Computed values

Task: estimate the PBEsol result for PbZrO3 [Amm2, #38].
Answer: unit cell volume (10 atoms) 144.8 Å³

Q: What does HISS give for Au5InF8 [I-4m2, #119]?
A: The unit cell volume is 432.4 Å³, the number of atoms in the cell is 28 and the volume per atom is 15.44 Å³.

Task: estimate the MACE-MPA-0 (machine-learned potential) result for Zn4As2Se [P-6m2, #187].
Answer: unit cell volume 174.9 Å³ and number of formula units Z 1

Task: estimate the GFN1-xTB (tight binding) result for Cu2ZnBr4 [P-42m].
Answer: unit cell volume 189.1 Å³, number of formula units Z 1 and volume per atom 27.01 Å³

Q: What does HSE06 give for Cs2MnI2Cl4 [I4/mmm, #139]?
A: The unit cell volume is 632.5 Å³ and the number of atoms in the cell is 18.

Q: What does r2SCAN give for Mg4AgZn [I422, #97]?
A: The unit cell volume (Z = 2) is 238.6 Å³.

Q: What does PBE give for KMnF4 [P-1, #2]?
A: The unit cell volume is 319.5 Å³ and the number of atoms in the cell is 18.

Task: estimate the r2SCAN result for La2Rh7P4 [Pmn21].
Answer: unit cell volume (Z = 2) 419.9 Å³ and volume per atom 16.15 Å³

Task: estimate the r2SCAN result for TaPd6Ag [P4/mmm, #123].
Answer: unit cell volume (Z = 1) 123.1 Å³

Task: estimate the r2SCAN+rVV10 result for (HPOCl3)(AsF6) [Pnma, #62].
Answer: unit cell volume (Z = 4) 851.8 Å³ and volume per atom 16.38 Å³

Q: What does r2SCAN give for Cs2K2Mg4Sb3As [I4mm]?
A: The unit cell volume is 807.6 Å³ and the number of atoms in the cell is 24.

Task: estimate the PBE result for Sn5Si3 [P-43m, #215].
Answer: unit cell volume 239.8 Å³ and number of formula units Z 1

Task: estimate the r2SCAN+U result for Co2SiO4 [Imma].
Answer: unit cell volume (56 atoms) 553.8 Å³ and volume per atom 9.890 Å³

Q: What does r2SCAN give for TlZr3N5 [Cmcm, #63]?
A: The unit cell volume (36 atoms) is 471.2 Å³.

Task: estimate the PET-OMat-S (machine-learned potential) result for RuCoSi2 [P4/mmm, #123].
Answer: unit cell volume (Z = 1) 47.06 Å³ and volume per atom 11.76 Å³

Q: What does r2SCAN give for CaNi48Rh15 [P-6m2, #187]?
A: The unit cell volume (Z = 1) is 743.7 Å³ and the volume per atom is 11.62 Å³.

Q: What does PET-OMAD-S (machine-learned potential) give for LaY5Sb6 [C2/m]?
A: The unit cell volume is 707.6 Å³, the number of atoms in the cell is 24 and the volume per atom is 29.48 Å³.

Task: estimate the r2SCAN result for Gd3Pd6Si4 [Cmmm, #65].
Answer: unit cell volume 471.1 Å³ and number of atoms in the cell 26

Q: What does r2SCAN give for Mn3GaC2 [P63/mmc]?
A: The unit cell volume is 125.9 Å³ and the number of formula units Z is 2.

Task: estimate the PBEsol result for MgHf2C [R3m, #160].
Answer: unit cell volume (hexagonal axes) 214.2 Å³ and number of atoms in the cell 12

Task: estimate the r2SCAN+rVV10 result for Cs2TlAsCl6 [P2_1/c, #14].
Answer: unit cell volume 642.6 Å³ and number of atoms in the cell 20

Task: estimate the r2SCAN result for Ba(ClO3)2 [Fdd2, #43].
Answer: unit cell volume (Z = 8) 1223 Å³ and volume per atom 16.98 Å³

Task: estimate the PBE result for TiP [P6_3/mmc, #194].
Answer: unit cell volume (8 atoms) 124.1 Å³

Task: estimate the PBE result for In2NAs [R3m].
Answer: unit cell volume (hexagonal axes) 267.1 Å³ and number of atoms in the cell 12